First-principles data

rhombohedral Sc₄RhZn₂In [No. 166] | r²SCAN | E_above_hull: 19 meV per atom | cohesive energy per atom: 3.96 eV/atom | electronic density of states at the Fermi level N(EF): 0.56 per eV per atom | unrenormalised electronic heat capacity coefficient: 10.64 mJ/(mol K²) | density: 5.79 g/cm³